rhombohedral MgIn2HfO6 (R3) / HSE06 / calculated smallest direct band-gap energy E_g,dir 4.21 eV / calculated energy gap including spin-orbit interaction 4.17 eV / calculated lowest direct energy gap with spin–orbit effects 4.21 eV
monoclinic Cs2Pa2PuTe6 (C2/m) / r2SCAN+rVV10 / number of 5f electrons per plutonium atom in filled states 5.6 / barycentre of the filled part of the Pu 5f band referenced to the Fermi energy -0.79 eV / number of 5s electrons per tellurium atom in filled states 1.7 / barycentre of the filled part of the Te 5s band referenced to the Fermi energy -11.49 eV / number of 5p electrons per tellurium atom in filled states 4.5 / barycentre of the filled part of the Te 5p band referenced to the Fermi energy -3.01 eV
cubic Ba2HfSnO6 (Fm-3m), electron transport / r2SCAN with spin–orbit coupling / S (300 K, doping 1e+18 cm⁻³) -394 uV/K / S (300 K, doping 1e+19 cm⁻³) -215 uV/K / S (300 K, doping 1e+20 cm⁻³) -116 uV/K / S (300 K, doping 1e+21 cm⁻³) -37 uV/K
orthorhombic ScSnH5 (Immm) / HSE06 / calculated band-gap energy 0.00 eV
orthorhombic CeNpS3 (Pnma) / r2SCAN / electron effective mass 0.86 mₑ
triclinic FeScTaO5 (P-1) / r2SCAN+U / maximum local moment m_max 3.37 μB / magnetic polarization J 0.00 T / min(E_non-FM) − E_FM -4 meV per magnetic atom
RbMnVCl6 (C2) / r2SCAN+U+rVV10 / b-axis hole mass m_h,b 6.2 mₑ / hole effective mass at 4° from the a axis 11 mₑ / hole effective mass at 4° from the c* axis 45 mₑ
orthorhombic PbHfF6 (Cmme), (2 0 1) slab / r2SCAN / valence band maximum below the vacuum level 8.59 eV